Compound & Symmetry & Functional & Result \\
\hline
MgVF$_{5}$ & C2/c & r2SCAN meta-GGA & cell volume (28 atoms) 331.6 Å³; volume per atom 11.84 Å³ \\
TaMo$_{2}$O$_{6}$ & P4$_{2}$nm & r2SCAN+U+rVV10 & cell volume (18 atoms) 211.9 Å³ \\